First-principles data

Formula, Symmetry, Functional, Constant-volume heat capacity at 50 K [J/(mol K)], Constant-volume heat capacity at 100 K [J/(mol K)], Constant-volume heat capacity at 200 K [J/(mol K)], Constant-volume heat capacity at 298 K [J/(mol K)], Constant-volume heat capacity at 600 K [J/(mol K)], Constant-volume heat capacity at 1000 K [J/(mol K)], experiment
orthorhombic strontium lutetium oxide (SrLu2O4), Pnma, r²SCAN, 28.7, 70.0, 122.5, 145.6, 166.6, 171.5, -
rhombohedral La2 Mg1 Ni1 O6, R-3, r2SCAN+U, 30, 79, 154, 193, 232, 243, -
SrGeF6, R-3, r²SCAN, 44.0, 84.0, 136.8, 163.2, 188.8, 195.2, -
orthorhombic H3 K1 Rb2, Immm, r2SCAN+rVV10, 51.6, 69.0, 93.6, 114.0, 138.0, 145.2, -
cubic Ti1 W3, Fm-3m, r²SCAN, 22.8, 59.6, 86.0, 93.2, 98.0, 99.2, -
monoclinic copper diphosphide (CuP2), P21/c, r²SCAN, 13.5, 32.7, 54.9, 64.2, 72.0, 73.8, heat capacity 71.1 J/(mol K) (298 K)
tetragonal Br4 I2 Pd1 Rb2, I4/mmm, r2SCAN+rVV10, 143.1, 189.9, 213.3, 219.6, 223.2, 224.1, -
monoclinic Cr1 Mo2 S2 Se4, Pc, r2SCAN+rVV10, 36.9, 108.0, 179.1, 201.6, 218.7, 222.3, -
triclinic Cs1 H4 Li1 N2 O6 S2, P-1, r²SCAN, 70, 112, 173, 219, 301, 342, -
CoTi4(PO4)6, R-3, r2SCAN+U, 74, 210, 427, 560, 749, 822, -
triclinic S1 Ta6, P-1, r²SCAN, 58.1, 116.9, 154.0, 164.5, 172.2, 173.6, -
monoclinic Au1 Ba1 Te3 Y1, P21/m, r2SCAN+rVV10, 87.6, 127.2, 143.4, 147.0, 148.8, 149.4, -
trigonal Ca1 Mg2 O8 P2, P-3, r²SCAN, 34, 88, 165, 213, 281, 307, -
KZnP, P63/mmc, r²SCAN, 23.7, 47.7, 64.5, 69.6, 73.5, 74.4, -
trigonal diindium sulfide (In2S), P31m, r2SCAN+rVV10, 41.7, 61.5, 70.8, 72.9, 74.4, 74.7, -
Ba2FeGe2O7, P-421m, r2SCAN+U, 62, 126, 197, 235, 278, 292, -
ZnSnF6, R-3, r²SCAN, 35.2, 85.6, 141.6, 167.2, 189.6, 196.0, -
trigonal C2 Na2 Pt1, P-3m1, r²SCAN, 30.5, 61.0, 89.0, 101.0, 114.0, 119.5, -
wurtzite boron monophosphide (BP), -, r²SCAN, 0.6, 5.4, 18.6, 29.0, 42.6, 47.0, "BP (zincblende, F-43m): heat capacity 30.25 J/(mol K) (298.15 K)"
monoclinic Bi2 C4 O6, C2/m, r2SCAN+rVV10, 54, 102, 157, 192, 248, 276, -
Rb2LiRhBr6, P-3m1, r2SCAN+rVV10, 124, 190, 230, 240, 247, 249, -
tetragonal Cs1 Na1 Se1, P4/nmm, r2SCAN+rVV10, 39.3, 60.3, 70.5, 72.9, 74.4, 74.7, -
NiO, Fm-3m, r2SCAN+U, 3.0, 14.4, 32.2, 40.2, 47.2, 48.8, heat capacity 10.6 cal/(mol K) (298 K)
monoclinic As3 Be2 P1 Si2, C2, r²SCAN, 25.6, 68.0, 128.8, 159.2, 188.0, 195.2, -
BiSiTe3, R-3, r2SCAN+rVV10, 64.0, 92.5, 111.5, 118.0, 123.0, 124.0, -
orthorhombic Ag1 Al1 S1 Se1, I212121, r²SCAN, 33.2, 57.2, 81.2, 90.0, 97.2, 98.8, -
orthorhombic Ag1 S4 Sc1 Ti1, Imma, r²SCAN, 40.6, 91.7, 142.1, 158.2, 170.1, 172.9, -
orthorhombic Ge2 La1 Pt1, Cmcm, r²SCAN, 40.4, 73.2, 91.6, 96.0, 98.8, 99.6, -
ScAgPo2, P-3m1, r2SCAN+rVV10, 59.6, 84.4, 95.2, 97.6, 99.2, 99.6, -
monoclinic Ca2 O8 Sn2 Ti1, C2/m, r²SCAN, 31, 94, 196, 250, 302, 316, -
NASICON-type CdZr4(PO4)6, -, r²SCAN, 105, 248, 452, 574, 752, 822, -
Ca2BiInO6, R-3, r²SCAN, 39, 97, 169, 204, 236, 244, -